First-principles data

At the DFT-r2SCAN level, orthorhombic TaGd3O7 (space group Pnma, #62) shows a second-order elastic constant C44 of 73.8 GPa, a second-order elastic constant C55 of 74.1 GPa and a second-order elastic constant C66 of 108 GPa. According to DFT-r2SCAN, PrCu2Sn2 (space group P4/nmm) has an ωp of 4.50 eV, a r.m.s. Fermi speed of 7.00 ×10⁵ m/s, a ρλ of 17.9 ×10⁻¹⁶ Ω m², a plasma frequency along the direction where it is lowest of 3.70 eV, a largest principal plasma frequency of 4.86 eV and a product of bulk resistivity and mean free path (ρ0λ) along the optimal axis of 15.7 ×10⁻¹⁶ Ω m². According to DFT-r2SCAN, cubic V4NbHf (space group F-43m, #216) has a zz component of the Hf electric-field-gradient tensor in its principal axis system of 0.00 ×10²¹ V/m², a zz component of the Nb electric-field-gradient tensor in its principal axis system of 0.00 ×10²¹ V/m², a zz component of the V electric-field-gradient tensor in its principal axis system of 1.72 ×10²¹ V/m², an asymmetry parameter of the electric field gradient at V of 0.00, an absolute value of eQV_zz/h at the vanadium nucleus of 2.16 MHz and a maximum vanadium nuclear quadrupole resonance (NQR) frequency of 0.463 MHz. At the GFN1-xTB (tight binding) level, trigonal Sn6SiC (space group P3m1, #156) ((0001)-plane biaxial strain: +1.5%) shows a volume per atom of 26.7 A^3/atom. At the r2SCAN+rVV10 level, BaSnO3(110) with a Pd3Te2(010) overlayer shows a shortest nearest-neighbour distance across the interface of 2.13 Å and a dipole-induced potential shift at the interface of -0.20 eV. At the a dielectric-dependent hybrid with spin–orbit coupling level, the β-AlIn0.25Ga0.75O3/β-Ga2O3 heterojunction, (001) orientation, at the in-plane lattice constant of β-AlIn0.25Ga0.75O3 shows a ΔEc (second layer relative to the first layer) of -0.517 eV, a calculated Eg(first layer) of 5.753 eV and a calculated Eg(second layer) of 5.100 eV. At the DFT-r2SCAN level, tetragonal ZnPt2Pd (space group P4/mmm, #123) shows a Fermi-level density of states of 0.97 per eV per atom. According to DFT-r2SCAN, Sc4FeRu (space group P4/mmm) has a Sc 3d projected DOS at the Fermi level (states/eV per Sc atom) of 0.39, a Fe 3d projected DOS at the Fermi level (states/eV per Fe atom) of 1.18 and a Ru 4d projected DOS at the Fermi level (states/eV per Ru atom) of 0.079. At the DFT-r2SCAN level, ZrTa2N (space group P4/nmm) shows a ħΩ_p of 4.6 eV, an rms electron speed at EF of 0.45 ×10⁶ m/s, a N_↑(EF) + N_↓(EF) of 0.62 per eV per atom, an electron–phonon mass-enhancement parameter λ of 0.56, a transport e-ph coupling strength (λtr) of 0.64 and a λtr-weighted median phonon energy of 16 meV. According to DFT-HSE06, CsRb2CdF5 (space group Immm) (-0.75% biaxial strain in the (100) plane) has an a of 4.458 Å, a lattice parameter b of 6.568 Å, a cell length c of 13.09 Å, a D_calc of 4.430 g/cm^3, an average nearest-neighbor distance ⟨dNN⟩ of 2.465 Å and a shortest Rb nearest-neighbour distance of 2.734 Å. At the r2SCAN with spin–orbit coupling level, CB electrons in orthorhombic CdCu2GeTe2S2 (space group Fmm2, #42) (remark: The undoped crystal's own electrons and holes change the coefficient by 10 μV/K or more up to 10¹⁹ per cm³ at 600 K and up to 10¹⁹ at 900 K, and the second set's often at heavier doping and lower temperature too. Those values hang on the gap, and on giving electrons and holes the same relaxation time. r2SCAN usually makes a gap too narrow. HSE06 gives these bands a gap of 0.72 eV) shows a thermopower S with 1e+18 carriers/cm³ at 900 K of -74 μV K⁻¹, a thermopower S with 1e+19 carriers/cm³ at 900 K of -117 μV K⁻¹ and a thermopower S with 1e+20 carriers/cm³ at 900 K of -144 μV K⁻¹. According to RPA+ on r2SCAN's orbitals, Mo migration by the interstitial mechanism in AlN (wurtzite, charge +2, unpaired electrons: 2) (remark: this method missed its lab check) has an activation energy for migration in the (0 0 1) plane of 2.36 eV.